{"formula": "MnTaO3F", "sg": "P-1", "xc": "r²SCAN+U", "bulk modulus [GPa]": 122}
{"formula": "CrFe2Rh9", "sg": "P4/mmm", "xc": "r2SCAN meta-GGA", "modulus of rigidity (G) [GPa]": 128, "Young's modulus of elasticity [GPa]": 327, "lateral contraction ratio ν": 0.27, "calculated density [g/cm³]": 11.2, "bulk modulus (K) [GPa]": 241, "universal anisotropic index": 0.65}
{"formula": "Ag2Co2F7", "sg": "I4_1/amd", "xc": "r²SCAN+U", "main component V_zz of the EFG tensor at Ag [×10²¹ V/m²]": -2.33, "asymmetry parameter η of the Ag EFG tensor": 0.66, "main component V_zz of the EFG tensor at Co [×10²¹ V/m²]": 10.6, "asymmetry parameter η of the Co EFG tensor": 0.54, "absolute value of the nuclear quadrupole coupling constant of cobalt [MHz]": 107, "highest zero-field quadrupole resonance frequency of the Co nuclei [MHz]": 22.3}
{"formula": "rhombohedral GeSb2Te4(0001) on a hexagonal Al5C3N(0001) substrate", "xc": "r²SCAN+rVV10", "interfacial work of separation [J/m²]": 0.37, "minimum interfacial distance [Å]": 3.15, "dipole potential step across the interface [eV]": 0.46}